Calculations on CaNdInBr6 in P-31c with r²SCAN+rVV10 shifted to the HSE06 gap yield a n∞ of 1.91, an electronic contribution to the dielectric constant of 3.67, an optical constant n at 589 nm of 1.99, a long-wavelength Δn of 0.013, a double refraction for 589 nm light of 0.011 and a V-number of 17.
Calculations on ordered Mg3In0.75Ga0.25 in P4/mmm with r2SCAN yield a wavelength of the reflectance dip of 520 nm and a dip reflectance of 79 %.
Calculations on ordered Mg0.75Hg0.25Se in Pmn21 with r²SCAN+rVV10 yield an energy above hull (E_hull) of 30 meV per atom, an energy of cohesion of 3.26 eV/atom, a theoretical density of 4.57 g/cc and a formation energy per atom including spin-orbit coupling of -1.140 eV/atom.
Calculations on C8H14S4 in P-1 with r²SCAN+rVV10 yield a formation energy per atom of -0.08 eV/atom.
With PBEsol, we obtain for a (100) film of MgZrSb (ca. 11 Å thick, in the ordered crystal's own setting, outermost Mg sites occupied by Zn) a N(E) within ~0.2 eV of EF of 0.451 states/eV per atom.
With r²SCAN+rVV10, we obtain for glassy SiO2–Al2O3–B2O3 (65.8 mol% SiO2, 17.4 mol% Al2O3, 16.8 mol% B2O3) (remark: a learned potential made the glass) an average Born effective charge of Al of 2.67 e, an average Born effective charge of B of 2.19 e, an average Born effective charge of O of -1.61 e and an average Born effective charge of Si of 3.21 e.
Calculations on Pd2PtCd in Cmmm with r2SCAN yield an avg. Im ε_inter for λ from 800 to 2500 nm of 38.
Calculations on KLaTe2 in R-3m (300 K) with r²SCAN+rVV10 yield a single-grain lattice thermal conductivity κl (a axis, 100 nm grain) of 2.8 W m-1 K-1, a lattice thermal conductivity along the b axis within a single 100 nm grain of 2.8 W m-1 K-1 and a lattice contribution to the thermal conductivity along c within one grain of size 100 nm of 1.4 W m-1 K-1.
Calculations on Mg_Cd in ordered Mg0.25Cd0.75O in P-43m with r²SCAN with HSE06 band edges yield a number of unpaired electrons (q = +1) of 1 and a number of unpaired electrons (q = 0) of 0.00.
With r2SCAN, we obtain for CaAgPO4 in Cmcm a bulk/shear modulus ratio of 2.44, a longitudinal speed of sound of 5.97 km/s, a shear-wave speed cs of 3.07 km/s, an average sound velocity of 3.44 km/s, a Debye temperature TD of 438 K and a κL,min of 1.2 W m-1 K-1.
Calculations on Tl2Cu3(AsF6)F6 in R-3m with r²SCAN+U+rVV10 yield an average QTAIM atomic volume of Tl of 33.3 Å3, an average QTAIM atomic volume of Cu of 10.7 Å3, an average QTAIM atomic volume of As of 5.0 Å3 and an average QTAIM atomic volume of F of 14.2 Å3.
With r²SCAN+U, we obtain for BaMn(SO4)2 in C2/m an average QTAIM atomic volume of Ba of 25.2 Å3, an average QTAIM atomic volume of Mn of 10.0 Å3, an average QTAIM atomic volume of S of 3.5 Å3 and an average QTAIM atomic volume of O of 16.1 Å3.